First-principles data

Within PBEsol, Mn2PtAl3 (P4/mmm) is found to have a cell volume of 77.09 Å³ and a number of atoms in the cell of 6.
Within r2SCAN, Sr7Ag3 (P6_3mc) is found to have a cell volume of 813.8 Å³, a number of atoms in the cell of 20 and a volume per atom of 40.69 Å³.
Ti2MoRuN4 (P-6m2) was studied in r2SCAN, where its cell volume equals 79.10 Å³ and its number of formula units Z equals 1.
Within r2SCAN+D4, K3Na2AuO2Te (P-4m2) is found to have a cell volume (Z = 1) of 238.6 Å³ and a volume per atom of 26.52 Å³.
Within PBEsol, Rh2CdHg3 (Cmmm) is found to have a cell volume of 209.4 Å³, a number of formula units Z of 2 and a volume per atom of 17.45 Å³.
Within optB88-vdW, AlSiS (R-3m) is found to have a cell volume (hexagonal axes, 18 atoms) of 390.7 Å³.
Within r2SCAN, OsSbAs (Pmn2_1) is found to have a cell volume (6 atoms) of 115.9 Å³.
Within r2SCAN+D3(BJ)-ATM, DyLaRu6B3C (P-6m2) is found to have a cell volume of 156.5 Å³ and a number of formula units Z of 1.
Within r2SCAN, Ti3Pd3Au2 (P4/mmm) is found to have a cell volume (8 atoms) of 127.7 Å³.
Within rVV10, Bi4S3SeTe2 (R3m) is found to have a cell volume (hexagonal axes) of 904.5 Å³ and a number of formula units Z of 3.
Sr3Nb5O15 (P4/mbm) was studied in r2SCAN, where its cell volume (Z = 2) equals 613.2 Å³ and its volume per atom equals 13.33 Å³.
Within r2SCAN, Na2TlAsSe4 (I-42m) is found to have a cell volume (16 atoms) of 467.9 Å³.
Al5BiAs2Se3 (Pmm2) was studied in r2SCAN+D3(BJ), where its cell volume (11 atoms) equals 278.5 Å³.
Hf2BiS (P6_3/mmc) was studied in r2SCAN, where its cell volume equals 167.1 Å³ and its number of formula units Z equals 2.
Within LDA, Nb2CrRu (Fm-3m) is found to have a cell volume (Z = 4) of 234.0 Å³.
Within BEEF-vdW, portlandite Ca(OH)2 is found to have a cell volume (5 atoms) of 60.70 Å³ and a volume per atom of 12.14 Å³.
Within MACE-MPA-0 (machine-learned potential), Ge5C3 (P-43m) is found to have a cell volume of 116.7 Å³ and a number of formula units Z of 1.
ZnCdSn2P2As2 (C2) was studied in r2SCAN, where its cell volume equals 405.7 Å³ and its number of formula units Z equals 2.
Within PBEsol, AuCuSn3 (P-1) is found to have a cell volume of 211.0 Å³ and a number of formula units Z of 2.
Within PBEsol, Ba4GeTeI2 (P2/m) is found to have a cell volume of 337.4 Å³ and a number of formula units Z of 1.
Within PET-OMat-S (machine-learned potential), HfWCo2Si2 (Pmc2_1) is found to have a cell volume of 161.3 Å³, a number of formula units Z of 2 and a volume per atom of 13.44 Å³.
Pt5CoCu4Bi2 (Cm) was studied in r2SCAN, where its cell volume (24 atoms) equals 376.1 Å³.
Within LDA, HfTiS2Se2 (P1) is found to have a cell volume of 123.2 Å³, a number of atoms in the cell of 6 and a volume per atom of 20.53 Å³.
Bi2Cl (C2/m) was studied in r2SCAN+D4, where its cell volume (Z = 8) equals 822.2 Å³.